Calculations on LaPdZn₂ [R3m, No. 160] with AM05 yield a unit cell volume (hexagonal axes, Z = 3) of 240.1 Å³.
With DFT-PBE, we obtain for SnSiP₂ [P3m1, No. 156] a unit-cell volume of 112.6 Å³ and a number of formula units Z of 1.
With r2SCAN+rVV10, we obtain for Sr₃GeN [Pnma, No. 62] a conventional cell volume (20 atoms) of 534.0 Å³.
Calculations on InReS₃ [I4̄m2, No. 119] with r2SCAN+rVV10 yield a unit cell volume (Z = 8) of 890.0 Å³.